DFT results

At the mTASK level, Cs₂Sr₂SbAs (No. 99) shows an electron effective mass of 0.81 m₀. At the r2SCAN meta-GGA level, Cs₂TlRhF₆ (No. 225) shows a volume per atom of 19.6 A^3/atom. At the sX-LDA level, VSe2 (P-3m1) shows a total magnetic moment per atom of 0.44 μB per atom. According to r2SCAN + spin-orbit coupling, holes in CaInF5 (C2/c) (remark: The holes are so heavy that they may hop rather than move in bands, which the calculation assumes) has a peak τ-scaled power factor σS²/τ at 300 K of 9.4 ×10¹⁰ W/(m K² s), a peak τ-scaled power factor σS²/τ at 600 K of 11 ×10¹⁰ W/(m K² s) and a peak τ-scaled power factor σS²/τ at 900 K of 11 ×10¹⁰ W/(m K² s). At the r2SCAN+rVV10 level, RuAl(110) on KCl(001) (rock salt structure) (remark: this method failed a lab check: a work of adhesion's change between two substrates) shows an interfacial cleavage energy of 0.440 J m-2, a work of adhesion (capped at twice the metal surface energy) of 0.443 J m-2 and a contact angle (CA) of 147 degrees. According to r2SCAN meta-GGA, AgInGe₂O₆ (No. 15) has a nearest-neighbour bond length d(Ge–O) of 1.71 angstrom, a nearest-neighbour bond length d(In–O) of 2.04 angstrom and a nearest-neighbour bond length d(Ag–O) of 2.40 angstrom. At the r2SCAN meta-GGA level, TaPd₆In (No. 123) shows a shear modulus of elasticity of 82.4 GPa, a modulus of elasticity in tension of 216 GPa, a Poisson's coefficient ν of 0.31, a density ρ of 12.5 g/cm^3, a hydrostatic bulk modulus of 187 GPa and a universal anisotropic index of 0.28. According to r2SCAN meta-GGA, BaCe₂ZnN₄ (No. 63) has a volume per atom of 16.2 A^3/atom. According to r2SCAN meta-GGA, BaMgPdGa2 (Imm2) has an imaginary part of the interband dielectric function at 3 eV of 9.1 and an imaginary part of the interband dielectric function at 5 eV of 4.9. At the r2SCAN meta-GGA level, La₄PAsBiSb (No. 10) shows a softest optical mode frequency at q = 0 (negative if unstable) of 63.38 1/cm. According to mBEEF, KAgH₂F₄ (No. 97) has a volume per atom of 12.8 A^3/atom. At the r2SCAN+U level, SrLa₂Fe₂O₇ (No. 107) shows a bulk modulus K of 161 GPa.